Computed values

1. cubic lithium iodide [Fm-3m], (001) plane strained biaxially by +1.5%, remaining dimensions unchanged: CHGNet 0.3.0+D3(BJ) (machine-learned potential) total energy per atom referenced to zero strain 1.532 meV per atom, ⟨σ_∥⟩ (tension positive) 0.597 GPa
2. rhombohedral aluminium carbide, [0001] axis strained by +2.4%, remaining dimensions unchanged: LDA total energy per atom referenced to zero strain 7.391 meV per atom, σ_uniaxial (tensile > 0) 8.559 GPa
3. rhombohedral NaNCO [R3m], under biaxial strain of -1% in the (11-20) plane: r²SCAN total energy per atom referenced to zero strain 0.859 meV per atom, ⟨σ_∥⟩ (tension positive) -0.768 GPa
4. half-Heusler lithium zinc arsenide [F-43m], under biaxial strain of -1% in the (001) plane: LDA total energy per atom referenced to zero strain 1.433 meV per atom, ⟨σ_∥⟩ (tension positive) -1.373 GPa
5. SiC [P-6m2], -0.5% biaxial strain in the (0001) plane: LDA total energy per atom referenced to zero strain 1.575 meV per atom, ⟨σ_∥⟩ (tension positive) -3.803 GPa
6. cubic cadmium sulphide [F-43m], (111) plane strained biaxially by +2%, remaining dimensions unchanged: revPBE+D3(BJ) total energy per atom referenced to zero strain 7.409 meV per atom, ⟨σ_∥⟩ (tension positive) 2.501 GPa
7. c-boron phosphide, +1.5% [111] uniaxial strain: WC total energy per atom referenced to zero strain 3.211 meV per atom, σ_uniaxial (tensile > 0) 5.764 GPa
8. orthorhombic Ba4MgZnAs4 [I222], under biaxial strain of -2.25% in the (001) plane: PET-OMat-S (machine-learned potential) total energy per atom referenced to zero strain 7.630 meV per atom, ⟨σ_∥⟩ (tension positive) -1.763 GPa
9. tetragonal B2NAs [P-4m2], -3% [110] uniaxial strain: revTPSS total energy per atom referenced to zero strain 8.699 meV per atom, σ_uniaxial (tensile > 0) -9.506 GPa
10. HP3-silicon disulfide, under biaxial strain of -4.5% in the (001) plane: PET-OMat-S (machine-learned potential) total energy per atom referenced to zero strain 6.997 meV per atom, ⟨σ_∥⟩ (tension positive) -1.053 GPa
11. hexagonal ordered Si0.5Sn0.5 [P63mc], under biaxial strain of +1.5% in the (0001) plane: LDA total energy per atom referenced to zero strain 5.740 meV per atom, ⟨σ_∥⟩ (tension positive) 2.285 GPa
12. lonsdaleite silicon, under biaxial strain of +1.5% in the (10-10) plane: GFN1-xTB (tight binding) total energy per atom referenced to zero strain 5.156 meV per atom, ⟨σ_∥⟩ (tension positive) 2.430 GPa
13. monoclinic Ti2MoIrSi4 [Pm], (001) plane strained biaxially by -4.5%, remaining dimensions unchanged: PET-MAD-S 1.6 (machine-learned potential) total energy per atom referenced to zero strain 80.72 meV per atom, ⟨σ_∥⟩ (tension positive) -22.38 GPa
14. AlB2-type YB2 [P6/mmm], -0.75% biaxial strain in the (10-10) plane: PET-MAD-S 1.6 (machine-learned potential) total energy per atom referenced to zero strain 1.443 meV per atom, ⟨σ_∥⟩ (tension positive) -2.605 GPa
15. rhombohedral antimony, under biaxial strain of -1% in the (10-10) plane: GGA-PBEsol total energy per atom referenced to zero strain 1.269 meV per atom, ⟨σ_∥⟩ (tension positive) -0.670 GPa
16. monoclinic MnFeCo2 [P2/m], under biaxial strain of +2.4% in the (010) plane: MEAM (force field) total energy per atom referenced to zero strain 12.53 meV per atom, ⟨σ_∥⟩ (tension positive) 6.999 GPa